Simulation summary

formula & space group & method & result \\
\hline
Zn$_2$BaSb$_2$ & Pnma & r2SCAN meta-GGA & volume of the unit cell (20 atoms) 558.4 Å³ \\
Si$_2$Ge$_3$ & R$\bar{3}$m & r2SCAN meta-GGA & volume of the unit cell (hexagonal axes) 649.9 Å³; number of atoms in the cell 30 \\
Sc$_2$Te$_2$Se & C2/m & r2SCAN+rVV10 & volume of the unit cell 547.4 Å³; number of formula units Z 4; volume per atom 27.37 Å³ \\
Ti$_2$FeO$_4$ & Fd$\bar{3}$m & DFT (PBEsol) & volume of the unit cell 593.4 Å³; number of atoms in the cell 56 \\